Computed values

With self-consistent phonons (a learned potential corrected by PBEsol, on DFT's structure as the potential relaxed it when warm), we obtain for tetragonal KN₃ (temperature: 300) a vibrational entropy at 300 K by SCPH in a potential corrected to PBEsol of 104.0 J/(mol K) and a dynamical stabilization temperature (SCPH, PBEsol-corrected potential) of 0.0 K. As measured, it has a standard entropy of 86 J/(mol K) (tetragonal).

Calculations on SrCaAg2I6 (space group R-3) (temperature: 300) with self-consistent phonons (a learned potential corrected by PBEsol, on DFT's structure as the potential relaxed it when warm) yield a vibrational entropy at 300 K by SCPH in a potential corrected to PBEsol of 561 J/(mol K).

Calculations on Nb₂Ni (space group I4/mcm) (temperature: 300) with self-consistent phonons (a learned potential corrected by PBEsol, on DFT's structure as the potential relaxed it when warm) yield a vibrational entropy at 300 K by SCPH in a potential corrected to PBEsol of 94.5 J/(mol K) and a dynamical stabilization temperature (SCPH, PBEsol-corrected potential) of 0.0 K.

Calculations on NaAg₂BiCl₆ (space group R-3) (temperature: 300) with self-consistent phonons (a learned potential corrected by PBEsol, on DFT's structure as the potential relaxed it when warm) yield a vibrational entropy at 300 K by SCPH in a potential corrected to PBEsol of 446 J/(mol K) and a dynamical stabilization temperature (SCPH, PBEsol-corrected potential) of 0.0 K.

With self-consistent phonons (a learned potential corrected by PBEsol, on DFT's structure as the potential relaxed it when warm), we obtain for TlI (space group P6₃/mmc) (temperature: 300) a vibrational entropy at 300 K by SCPH in a potential corrected to PBEsol of 128.4 J/(mol K) and a dynamical stabilization temperature (SCPH, PBEsol-corrected potential) of 0.0 K. In experiments on TlI (Cmcm), the standard entropy is 127.7 J/(mol K) (298.15 K).

With self-consistent phonons (a learned potential corrected by PBEsol, on DFT's structure as the potential relaxed it when warm), we obtain for IrAsS (space group Pmn2₁) (temperature: 300) a vibrational entropy at 300 K by SCPH in a potential corrected to PBEsol of 74.1 J/(mol K) and a dynamical stabilization temperature (SCPH, PBEsol-corrected potential) of 0.0 K.

With self-consistent phonons (a learned potential corrected by PBEsol, on DFT's structure as the potential relaxed it when warm), we obtain for Ti₂ZnB₂ (space group Cmmm) (temperature: 300) a vibrational entropy at 300 K by SCPH in a potential corrected to PBEsol of 85.0 J/(mol K) and a dynamical stabilization temperature (SCPH, PBEsol-corrected potential) of 0.0 K.

Calculations on LiBaI3 (space group Cmcm) (temperature: 300) with self-consistent phonons (a learned potential corrected by PBEsol, on DFT's structure as the potential relaxed it when warm) yield a vibrational entropy at 300 K by SCPH in a potential corrected to PBEsol of 246.5 J/(mol K) and a dynamical stabilization temperature (SCPH, PBEsol-corrected potential) of 0.0 K.